Simulation summary

## UZrO5 [C2/c]
r²SCAN+rVV10 results
unit cell volume: 402.1 Å³
number of atoms in the cell: 28

## orthorhombic Ca3Ag2Ga9 [Immm]
OFR2 results
unit cell volume (Z = 2): 525.6 Å³

## orthorhombic Ni4Cu2Ag2In3Sn [Imm2]
GGA-PBEsol results
unit cell volume (24 atoms): 407.1 Å³

## tetragonal CdBe2HgS4 [I-42m]
PET-OMat-S (machine-learned potential) results
unit cell volume: 316.0 Å³
number of atoms in the cell: 16

## rhombohedral Ba4N2HI [R-3m]
LDA results
unit cell volume (hexagonal axes, Z = 3): 618.8 Å³

## Pd4In3Sn3 [P3m1]
PET-OMat-S (machine-learned potential) results
unit cell volume (Z = 1): 221.2 Å³
volume per atom: 22.12 Å³

## rhombohedral TiTaCN [R3m]
PET-OMAD-S (machine-learned potential) results
unit cell volume (hexagonal axes): 122.4 Å³
number of formula units Z: 3

## triclinic Hg4SSeTe2 [P1]
GGA-PBEsol results
unit cell volume: 492.2 Å³
number of atoms in the cell: 16
volume per atom: 30.76 Å³